DFT results

Nb2W2CN3 (Pmm2, no. 25) by DFT (PBEsol) → unit cell volume 83.72 Å³, number of formula units Z 1, volume per atom 10.47 Å³
SiTeS (P2_1/c, no. 14) by r2SCAN+rVV10 → unit cell volume 339.2 Å³, number of atoms in the cell 12
AlB2-type CaSi2 (P6/mmm) by DFT (r2SCAN) → unit cell volume (Z = 1) 61.02 Å³, volume per atom 20.34 Å³
CeVO4 (I41/amd) by DFT (PBE) → unit cell volume 351.8 Å³, number of formula units Z 4
ScCl3 (scandium trichloride) (Pm-3m, no. 221) by MACE-MPA-0 (machine-learned potential) → unit cell volume 126.1 Å³, number of atoms in the cell 4
Hf2OsAl3 (P6_3/mmc, no. 194) by DFT (r2SCAN) → unit cell volume 199.9 Å³, number of formula units Z 2
Ni12O13 (C2/m) by r2SCAN+U+rVV10 → unit cell volume 461.5 Å³, number of formula units Z 2
NaBiTe2 (R-3m, no. 166) by DFT (r2SCAN) → unit cell volume (hexagonal axes, Z = 3) 396.2 Å³
TaNbSe5 (Pm) by DFT (PBEsol) → unit cell volume (Z = 1) 192.9 Å³
Co2(CN2)N (P-4m2, no. 115) by DFT (r2SCAN) → unit cell volume 67.38 Å³, number of formula units Z 1
P2O2F4 (Cm) by r2SCAN+D4 → unit cell volume 243.4 Å³, number of formula units Z 2
Rb2InGaS4 (P2/m, no. 10) by DFT (r2SCAN) → unit cell volume 191.8 Å³, number of formula units Z 1
Al2S3 (dialuminum trisulfide) (I4_1md, no. 109) by DFT (PBEsol) → unit cell volume 471.1 Å³, number of atoms in the cell 20
U8VMo2Tc (Pmmm, no. 47) by DFT-LDA → unit cell volume (Z = 1) 203.0 Å³, volume per atom 16.92 Å³
Sc6Zn2HgAl3 (Cmmm, no. 65) by hybrid DFT (HSE06) → unit cell volume (Z = 2) 468.9 Å³
Th3P4-type La3Se4 by LAK → unit cell volume 793.5 Å³, number of formula units Z 4
Pt4Co4Ge (I4/mmm, no. 139) by DFT-LDA → unit cell volume (Z = 2) 227.1 Å³
MoAg (Cmmm, no. 65) by DFT (r2SCAN) → unit cell volume (4 atoms) 64.75 Å³
Co2CuAl4 (I4/mmm, no. 139) by r2SCAN+rVV10 → unit cell volume 184.6 Å³, number of atoms in the cell 14
Al (Fm-3m) by PET-OMAD-S (machine-learned potential) → unit cell volume (4 atoms) 64.72 Å³
Zn3Zr2TiN6 (C2/m, no. 12) by HSEsol+SOC → unit cell volume 253.6 Å³, number of atoms in the cell 24, volume per atom 10.57 Å³
Hf2ZrTiO8 (C222, no. 21) by DFT (PBE) → unit cell volume 327.5 Å³, number of formula units Z 2, volume per atom 13.65 Å³
Pt3MoSe2Te6 (P3m1, no. 156) by rVV10 → unit cell volume 310.9 Å³, number of formula units Z 1, volume per atom 25.91 Å³
Lu2Ni5Zn12 (R-3m) by DFT (r2SCAN) → unit cell volume (hexagonal axes) 804.3 Å³, number of formula units Z 3